Computed values

Ba2Cd2In [Immm] | HSEsol | volume of the unit cell (Z = 2): 335.9 Å³
HfRuSe4 [P4/mmm] | DFT (PBEsol) | volume of the unit cell: 120.6 Å³ | number of atoms in the cell: 6 | volume per atom: 20.11 Å³
CrVO4-type vanadium(III) phosphate [Cmcm, No. 63] | DFT (r2SCAN) | volume of the unit cell (24 atoms): 256.8 Å³ | volume per atom: 10.70 Å³
CInTi2 MAX phase | BEEF-vdW | volume of the unit cell (Z = 2): 122.0 Å³ | volume per atom: 15.25 Å³
ZnSiAs2 [P-4m2] | DFT (r2SCAN) | volume of the unit cell (4 atoms): 85.72 Å³
SiGe [Imm2] | PET-OMAD-S (machine-learned potential) | volume of the unit cell: 179.5 Å³ | number of formula units Z: 4
MnFeNi2 [Pmmm] | SevenNet-0 (machine-learned potential) (remark: not the ground state) | volume of the unit cell (4 atoms): 45.57 Å³
GaPd2Zr [Fm-3m, No. 225] | vdW-DF2 | volume of the unit cell: 293.0 Å³ | number of formula units Z: 4
CMn2Sb [P63/mmc, No. 194] | DFT (r2SCAN) | volume of the unit cell (8 atoms): 109.9 Å³
N5Nb2ScZn [P4/mmm, No. 123] | DFT (r2SCAN) | volume of the unit cell: 116.5 Å³ | number of atoms in the cell: 9
CoGe2Tb [Cmcm, No. 63] | DFT (r2SCAN) | volume of the unit cell: 280.3 Å³ | number of formula units Z: 4 | volume per atom: 17.52 Å³
Cr3CsRb2Se6 [Cm, No. 8] | mBEEF | volume of the unit cell: 619.1 Å³ | number of atoms in the cell: 24
Bi2CsF8Rb [C2, No. 5] | DFT (PBEsol) | volume of the unit cell: 452.6 Å³ | number of formula units Z: 2 | volume per atom: 18.86 Å³
tungsten diphosphide [P63/mmc, No. 194] | SCAN | volume of the unit cell (Z = 2): 98.21 Å³
VNbO4 [P21/m] | PET-OMat-S (machine-learned potential) | volume of the unit cell (Z = 2): 229.0 Å³
Ag5Ba2LaTe6 [C2/m, No. 12] | MACE-MPA-0 (machine-learned potential) | volume of the unit cell (Z = 2): 893.9 Å³ | volume per atom: 31.92 Å³
half-Heusler AsIrZr | SCAN | volume of the unit cell: 223.8 Å³ | number of formula units Z: 4
Sr2Te4Th [Cmmm, No. 65] | DFT (r2SCAN) | volume of the unit cell: 588.6 Å³ | number of formula units Z: 2
hafnium monosilicide [P63/mmc, No. 194] | DFT (r2SCAN) | volume of the unit cell: 94.77 Å³ | number of atoms in the cell: 4
GeO8SiSr4 [Cmmm, No. 65] | hybrid DFT (HSE06) | volume of the unit cell: 349.0 Å³ | number of formula units Z: 2
GaHo4Se3 [Pm-3m, No. 221] | r2SCAN+rVV10 | volume of the unit cell (Z = 1): 186.6 Å³ | volume per atom: 23.33 Å³
MoNb2TaW4 [C2/m, No. 12] | PET-OMat-S (machine-learned potential) | volume of the unit cell (Z = 2): 268.6 Å³ | volume per atom: 16.79 Å³
LiBiTe2 [I41/amd] | rev-vdW-DF2 | volume of the unit cell (Z = 4): 476.0 Å³
CeTm2O4 [Pnma] | r2SCAN+U | volume of the unit cell: 381.4 Å³ | number of formula units Z: 4 | volume per atom: 13.62 Å³